{"formula": "GaRu₂La₆", "sg": "#12", "xc": "r2SCAN", "electrons per atom (filled shells, La 5d)": 2.3, "band centre from the Fermi level (filled shells, La 5d) [eV]": -1.63, "electrons per atom (filled shells, La 4f)": 0.2, "band centre from the Fermi level (filled shells, La 4f) [eV]": -1.44, "electrons per atom (filled shells, Ru 4d)": 7.3, "band centre from the Fermi level (filled shells, Ru 4d) [eV]": -2.13}
{"formula": "Ga₂Fe₃Y", "sg": "#191", "xc": "r2SCAN", "electrons per atom (filled shells, Y 4d)": 2.2, "band centre from the Fermi level (filled shells, Y 4d) [eV]": -2.25, "electrons per atom (filled shells, Fe 3d)": 6.7, "band centre from the Fermi level (filled shells, Fe 3d) [eV]": -2.33, "electrons per atom (filled shells, Ga 4s)": 1.2, "band centre from the Fermi level (filled shells, Ga 4s) [eV]": -7.03}